Simulation summary

SrCaSSe (R3m)
functional: DFT-r2SCAN
volume of the conventional unit cell (hexagonal axes): 323.2 Å³
number of formula units Z: 3

Nb2O5 (Pbam, No. 55)
functional: DFT-PBE
volume of the conventional unit cell (14 atoms): 248.4 Å³

Cd2AgAl (F-43m, No. 216)
functional: SCAN
volume of the conventional unit cell: 301.5 Å³
number of atoms in the cell: 16
volume per atom: 18.84 Å³

Mg3MnTe4 (P-4m2, No. 115)
functional: DFT-r2SCAN
volume of the conventional unit cell: 265.7 Å³
number of atoms in the cell: 8
volume per atom: 33.21 Å³

AlBF6 (Fm-3m, No. 225)
functional: DFT-PBE
volume of the conventional unit cell: 326.4 Å³
number of formula units Z: 4

Ti6Se5O (P-62m, No. 189)
functional: DFT-PBEsol
volume of the conventional unit cell: 184.9 Å³
number of formula units Z: 1
volume per atom: 15.41 Å³

Ge3Si3C2 (Pm, No. 6)
functional: DFT-r2SCAN
volume of the conventional unit cell: 129.7 Å³
number of atoms in the cell: 8

Ba2CoGaO5 (Ima2, No. 46)
functional: PBE+U
volume of the conventional unit cell: 550.1 Å³
number of atoms in the cell: 36

Nb4Rh (R-3m, No. 166)
functional: DFT-r2SCAN
volume of the conventional unit cell (hexagonal axes, 15 atoms): 255.8 Å³

Ag3Sn (Pm-3m, No. 221)
functional: mBEEF
volume of the conventional unit cell: 75.13 Å³
number of formula units Z: 1
volume per atom: 18.78 Å³

2H-ZnSe
functional: DFT-r2SCAN
volume of the conventional unit cell (4 atoms): 90.98 Å³
volume per atom: 22.75 Å³

TiPtCu (P4/nmm, No. 129)
functional: MACE-MPA-0 (machine-learned potential)
volume of the conventional unit cell (6 atoms): 89.80 Å³